DFT results

With r²SCAN+rVV10, we obtain for NH4TlCl4 (I41/a) a pressure coefficient of the band gap dE_g/dP of -14.9 meV/GPa, a calculated band-gap deformation potential dE_g/d ln V of 0.25 eV, a calculated dE_g^dir/d ln V of 0.25 eV and an inverse volume compressibility of 17.0 GPa.
With r2SCAN meta-GGA, we obtain for tetragonal LaAu3Zn4 (#123) a calculated band-gap energy (incl. SOC) of 0.00 eV.
Calculations on C(N) in orthorhombic Mg2PN3 (#36) (4a position (0, 0.39, 0.12), optimal growth conditions for forming this defect) with r²SCAN with HSE06 band edges yield a defect formation energy at the valence band maximum (q = +1) of 1.92 eV, a defect formation energy at the valence band maximum (q = 0) of 2.13 eV and a defect formation energy at the valence band maximum (q = -1) of 3.83 eV.
Calculations on trigonal Ca3Cu2Zn2As4 (#164) with r2SCAN meta-GGA yield a Zn NQCC (absolute value) of 2.73 MHz and a highest pure quadrupole resonance frequency of zinc of 0.818 MHz.
With r²SCAN+rVV10, we obtain for TiSi (110) (Pnma) on a Mn5Ge3 (10-10) (P6_3/mcm) substrate a work of separation of 2.64 J m⁻², a minimum interfacial distance of 2.40 Å and a ΔΦ (TiSi relative to Mn5Ge3) of -0.75 eV.
Calculations on electrons in KCN (Pmmn) with HSE06 + spin-orbit coupling yield a max. power factor/τ (Seebeck magnitude ≥ 100 μV/K, T = 300 K) of 6.9 ×10¹⁰ W/(m K² s).
With r2SCAN meta-GGA, we obtain for orthorhombic Ca3AlN3 (#64) (T = 300 K) a median mean free path of heat-carrying phonons of 30 nm, a median vg of heat-carrying phonons of 3.8 km/s and a median lifetime of heat-carrying phonons of 7.3 ps.
With DFT-LDA, we obtain for rhombohedral ordered Sc0.5Al0.5N (#160) (+3% (0001) biaxial strain, out-of-plane dimension fixed) an E_strained − E_unstrained of 24.75 meV atom⁻¹ and a ⟨σ∥⟩ (tension positive) of 10.89 GPa.
With HSE06 hybrid DFT, we obtain for the (10-10) surface plane of trigonal Nb3W2Mo4 (#164) (15.5 Å thin film) (remark: doubtful: it includes the strain energy of another functional's geometry) a γ_surf of 3.4 J m⁻².
With r2SCAN meta-GGA, we obtain for tetragonal Nb5Si4 (#92) (remark: metallic, and in good metals electrons carry most of the heat) a K/μ of 1.97, a longitudinal sound velocity of 6.96 km/s, a speed of sound (transverse waves) of 3.83 km/s, a mean sound speed of 4.27 km/s, a Debye temperature of 507 K and a minimum lattice thermal conductivity of 1.3 W m-1 K-1.
With r²SCAN+rVV10, we obtain for Ba2Te2S5 (P-1) an EFG Vzz (Ba) of -4.10 ×10²¹ V/m², a Ba quadrupolar asymmetry parameter ηQ of 0.49, a Ba NQCC (absolute value) of 23.4 MHz, a highest pure quadrupole resonance frequency of barium of 12.2 MHz, an EFG Vzz (Te) of -63.9 ×10²¹ V/m² and a Te quadrupolar asymmetry parameter ηQ of 0.38.
With rVV10, we obtain for monoclinic AuAlSSe (#6) (fixed InAlSSe cell) (remark: doubtful: a control may not isolate what it is meant to, or may not be quite as described) a lowest zone-center optical phonon frequency (negative if imaginary) of 15.29 cm⁻¹.